compound; space group; functional; result
SrNi4Bi12; Im-3; r2SCAN+rVV10; "Sr 4d partial density of states at the Fermi level per eV per Sr atom 0.26; Ni 3d partial density of states at the Fermi level per eV per Ni atom 0.63; Bi 6s partial density of states at the Fermi level per eV per Bi atom 0.061; Bi 6p partial density of states at the Fermi level per eV per Bi atom 0.41"
SrIrIn2; Cmcm; r²SCAN; "Sr 4d partial density of states at the Fermi level per eV per Sr atom 0.32; Ir 5d partial density of states at the Fermi level per eV per Ir atom 0.49; In 5s partial density of states at the Fermi level per eV per In atom 0.052; In 5p partial density of states at the Fermi level per eV per In atom 0.45"
VMo2; C2/m; r²SCAN; "V 3d partial density of states at the Fermi level per eV per V atom 0.63; Mo 4d partial density of states at the Fermi level per eV per Mo atom 0.34"
Mg5Ir6Si; Immm; r²SCAN; "Ir 5d partial density of states at the Fermi level per eV per Ir atom 0.53; Si 3p partial density of states at the Fermi level per eV per Si atom 0.23"
Ca2NiPtZn; Imm2; r²SCAN; "Ca 3d partial density of states at the Fermi level per eV per Ca atom 0.32; Ni 3d partial density of states at the Fermi level per eV per Ni atom 0.44; Pt 5d partial density of states at the Fermi level per eV per Pt atom 0.16; Zn 3d partial density of states at the Fermi level per eV per Zn atom 0.011"
Nb7O13; P-1; r²SCAN; "Nb 4d partial density of states at the Fermi level per eV per Nb atom 0.31; O 2p partial density of states at the Fermi level per eV per O atom 0.027"
BaTaP; P4/nmm; r2SCAN+rVV10; "Ba 5d partial density of states at the Fermi level per eV per Ba atom 0.40; Ta 5d partial density of states at the Fermi level per eV per Ta atom 0.27; P 3p partial density of states at the Fermi level per eV per P atom 0.040"
Sc2Zn; Cmcm; r²SCAN; "Sc 3d partial density of states at the Fermi level per eV per Sc atom 1.22; Zn 3d partial density of states at the Fermi level per eV per Zn atom 0.023"